First-principles data

Sm2O3 (space group C2/m) was studied in r2SCAN (remark: 4f moments left out), where its magnetic moment per atom equals 0.00 μ_B/atom. Within PBEsol+SOC, tetragonal NpPd2Si2 (space group I4/mmm, no. 139) (+2.4% biaxial strain in the (110) plane) (remark: not the ground state) is found to have a magnetic moment per atom of 0.66 μ_B/atom. cubic FeCo2Zn (space group Fm-3m, no. 225) was studied in r2SCAN, where its magnetic moment per atom equals 1.39 μ_B/atom. trigonal KMnVF6 (space group P312, no. 149) (-3% biaxial strain in the (0001) plane, other dimensions held) was studied in r2SCAN, where its magnetic moment per atom equals 0.78 μ_B/atom. Ti6Al2C (space group Fm-3m) was studied in PBEsol, where its magnetic moment per atom equals 0.21 μ_B/atom. Within HSE12, a thin film exposing the (010) face of Ru2Si (about 8 Å thick, with Co for the outermost Ru) is found to have a magnetic moment per atom of 0.59 μ_B/atom. hexagonal Sc2InS (space group P6_3/mmc, no. 194) was studied in r2SCAN+rVV10, where its magnetic moment per atom equals 0.00 μ_B/atom. Within r2SCAN, LaIrZnAl (space group R3m) is found to have a magnetic moment per atom of 0.06 μ_B/atom. cubic LiYNiSi (space group F-43m, no. 216) (on the lattice of LiYPdSi) was studied in TASK, where its magnetic moment per atom equals 0.00 μ_B/atom. Within r2SCAN+rVV10, Y7Bi4 (space group C2/m) is found to have a magnetic moment per atom of 0.40 μ_B/atom. rhombohedral Mg15OsBr6Cl26 (space group R-3m, no. 166) was studied in r2SCAN+rVV10, where its magnetic moment per atom equals 0.00 μ_B/atom. orthorhombic Ba2Pd (space group Pnma, no. 62) was studied in r2SCAN, where its magnetic moment per atom equals 0.00 μ_B/atom.